Simulation summary

When BeSiP2 (I-42d) is calculated with DFT-r2SCAN (remark: without LO-TO splitting), the highest zone-center phonon frequency is 595 cm-1. We ran WC on CdH$_{6}$Pt (R$\bar{3}$) (remark: without LO-TO splitting) and found that its highest zone-center phonon frequency is 2093 cm-1. We ran DFT-r2SCAN on As$_{2}$H$_{2}$K$_{3}$RbZn$_{2}$ (Pm) (-2.4% uniaxial strain along [001]) (remark: without LO-TO splitting) and found that its highest zone-center phonon frequency is 1299 cm-1. When NaP$_{2}$RbZn$_{2}$ (P$\bar{3}$m1) is calculated with PET-OMat-S (machine-learned potential) (remark: without LO-TO splitting), the highest zone-center phonon frequency is 311 cm-1. We ran DFT-r2SCAN on Al$_{3}$AsInSb$_{3}$ (Cm) (at 2 GPa) (remark: without LO-TO splitting) and found that its highest zone-center phonon frequency is 362 cm-1. When MgZrZn2 (P4/mmm) is calculated with DFT-HSE06 (remark: without LO-TO splitting), the highest zone-center phonon frequency is 232 cm-1. We ran r2SCAN+U on LaNiO$_{4}$Sr (Cmcm) (remark: without LO-TO splitting) and found that its highest zone-center phonon frequency is 631 cm-1. When F$_{8}$LaPd$_{2}$ (C2/m) is calculated with DFT-r2SCAN (remark: has imaginary modes; without LO-TO splitting), the highest zone-center phonon frequency is 594 cm-1.